BEEF-vdW predicts that Sc2NiGe6 (space group Cmce) has a unit cell volume of 1295 Å³, a number of atoms in the cell of 72 and a volume per atom of 17.99 Å³.
DFT (r2SCAN) gives kotulskite (PdTe) (space group P63/mmc) a unit cell volume of 87.03 Å³ and a number of formula units Z of 2.
DFT (r2SCAN) gives NiFeVO4 (space group Imma) a unit cell volume of 285.9 Å³ and a number of atoms in the cell of 28.
PET-OMAD-S (machine-learned potential) gives In5AlP5As (space group P3m1) a unit cell volume of 299.7 Å³ and a number of atoms in the cell of 12.
PET-OMat-S (machine-learned potential) predicts that Pd₁₂Mo (space group Im-3) has a unit cell volume (Z = 2) of 411.9 Å³.
r2SCAN+D4 gives ThGeTe₄ (space group Cmc2₁) a unit cell volume (24 atoms) of 821.8 Å³.
DFT (PBEsol) predicts that LiCuZr4Sb6 (space group I-42m) has a unit cell volume of 522.3 Å³ and a number of atoms in the cell of 24.
revPBE predicts that half-Heusler MgLiP (space group F-43m) has a unit cell volume of 222.3 Å³ and a number of atoms in the cell of 12.
r2SCAN+D3(BJ) gives C₂₀H₁₄N₂ (space group P-1) (remark: doubtful: the cell isn't fully relaxed) a unit cell volume (Z = 2) of 636.8 Å³.
PBE+D3(BJ) predicts that WMoSe₆ (space group P4cc) has a unit cell volume of 440.9 Å³ and a number of formula units Z of 2.
r2SCAN+rVV10 gives Au₃Rb₂CsP₂ (space group R-3m) a unit cell volume (hexagonal axes, 24 atoms) of 692.4 Å³.
PET-OMAD-S+D3(BJ) (machine-learned potential) gives W₂ZnMgO₈ (space group P2) a unit cell volume of 129.1 Å³, a number of atoms in the cell of 12 and a volume per atom of 10.76 Å³.